Computed values

## CsSmSiS4 (P2_12_12_1)
r2SCAN+rVV10 results
cell volume V (28 atoms): 754.3 Å³

## RbLiSe (P4/nmm)
DFT-PBEsol results
cell volume V (6 atoms): 154.7 Å³

## HgBrI (P-4m2)
PET-MAD-S 1.6+D3(BJ) (machine-learned potential) results
cell volume V (Z = 2): 218.5 Å³

## BaSrTiMnSe6 (P3m1)
PET-OMat-S (machine-learned potential) results
cell volume V (10 atoms): 252.9 Å³

## Nb4WCr3N4 (Amm2)
hybrid DFT (HSE06) results
cell volume V: 269.9 Å³
number of formula units Z: 2

## ordered Cd0.25Hg0.25Zn0.5Te (Cm)
SevenNet-0 (machine-learned potential) results
cell volume V (16 atoms): 525.5 Å³

## YSn (P2_1/m)
DFT-PBEsol results
cell volume V: 106.4 Å³
number of formula units Z: 2
volume per atom: 26.59 Å³

## ordered ZnTe0.0625Se0.9375 (Cm)
r2SCANh results
cell volume V (64 atoms): 1478 Å³
volume per atom: 23.09 Å³

## SiO(SeO3) (C2/m)
r2SCAN+rVV10 results
cell volume V: 351.1 Å³
number of atoms in the cell: 24
volume per atom: 14.63 Å³

## Sc2BN3 (Immm)
DFT-PBEsol results
cell volume V: 114.5 Å³
number of formula units Z: 2
volume per atom: 9.544 Å³

## NaAgF2 (P6_3/mmc)
vdW-DF results
cell volume V (Z = 2): 119.2 Å³
volume per atom: 14.89 Å³

## Pb2FeNbO6 (I4mm)
r2SCAN+U results
cell volume V (Z = 2): 270.4 Å³